Ca₃Ta₄Nb₂O₁₂ [Cmm2]; DFT-r2SCAN; cell volume V 1052 Å³; number of atoms in the cell 84